Ca2 In3 Ni1 in Pmm2, orthorhombic
functional: r2SCAN
lightness (L*): 84
CIE a*: -6
b*: 12
colour coordinate C* (CIELAB): 13

MnNi2Pt3 in Cmmm
functional: r2SCAN
average Bader charge of Mn: 1.00 e
average Bader charge of Ni: 0.40 e
average Bader charge of Pt: -0.60 e

Cs4 F3 H1 in Pm3̄m, cubic
functional: r2SCAN+rVV10
formation enthalpy: -2.3 eV atom⁻¹

Ba1 Cu2 Se4 Sn1 in Ama2, orthorhombic
functional: r2SCAN+rVV10
energy offset between the first and second valence bands: 0.01 eV

Al2 As2 Cs2 S1 in C2/m, monoclinic
functional: PBEsol
lowest zone-centre optic mode frequency (negative when imaginary): 46.44 cm⁻¹

Ti5Fe4Ir in P4/mmm
functional: r2SCAN
Ti–Fe nearest-neighbor distance: 2.55 angstrom
Ti–Ir nearest-neighbor distance: 2.69 angstrom

C10H16N10S2Zn in C2/c
functional: r2SCAN+rVV10
EFG tensor eigenvalue V_zz for Zn: 2.85 ×10²¹ V/m²
η of the EFG at Zn: 0.29
abs(C_Q) for Zn: 8.41 MHz
highest-frequency Zn NQR line: 2.48 MHz
EFG tensor eigenvalue V_zz for S: 20.2 ×10²¹ V/m²
η of the EFG at S: 0.04

Pt1 S1 Sn1 Te3 in P3m1, trigonal
functional: HSE06+D3(BJ)
lowest zone-centre optic mode frequency (negative when imaginary): 43.26 cm⁻¹